formula, space group, theory, cell volume [Å³], number of atoms in the cell
Na2Se2, P63/mmc, HSE06, 205.4, 8